First-principles data

Formula & Space group & Method & r2SCAN spin Hall conductivity with spin polarization parallel to the spin current [ħ/e S/cm] & Spin Hall conductivity (r2SCAN) [ħ/e S/cm] \\
\hline
Pt3In2Sb & P212121 & r2SCAN, intrinsic part, bands filled at 300 K & 176 & 475 \\